GGA-PBE run on Zr3Ga [I-4] finished: volume of the unit cell = 685.8 Å³, number of formula units Z = 8
GGA-PBEsol run on AlC₆SiSr₂ [P-6m2] finished: volume of the unit cell = 150.7 Å³, number of formula units Z = 1
GGA-PBEsol run on Cd₂HgMgTe₄ [I-42m] finished: volume of the unit cell = 544.5 Å³, number of formula units Z = 2
GFN1-xTB (tight binding) run on CSi₇ [I-42m] finished: volume of the unit cell = 299.6 Å³, number of formula units Z = 2, volume per atom = 18.73 Å³
GGA-PBE run on MgCr6Al2GaAs3 [P-6m2] finished: volume of the unit cell (Z = 1) = 183.8 Å³, volume per atom = 14.14 Å³
GGA-PBE run on Gd₃InN [Pm-3m] finished: volume of the unit cell = 116.6 Å³, number of formula units Z = 1
PET-MAD-S 1.6+D3(BJ) (machine-learned potential) run on FH [Cmc2₁] (remark: doubtful: it relaxed to a cell whose proportions differ from the given one's by over 8%) finished: volume of the unit cell = 67.83 Å³, number of formula units Z = 4
GGA-PBEsol run on Ga2Al2S2TeSe3 [P1] finished: volume of the unit cell = 247.7 Å³, number of formula units Z = 1
HSE run on rock-salt SSr finished: volume of the unit cell (Z = 4) = 219.2 Å³, volume per atom = 27.40 Å³
r²SCAN run on Ba₃Nb₄O₁₅Pb₂ [P3m1] finished: volume of the unit cell = 337.8 Å³, number of atoms in the cell = 24
SevenNet-l3i5 (machine-learned potential) run on Al₂N₃Sc [P6₃mc] finished: volume of the unit cell (12 atoms) = 143.4 Å³
GGA-PBEsol run on PtSc₃Si₂Y₃ [P-62m] finished: volume of the unit cell (9 atoms) = 197.7 Å³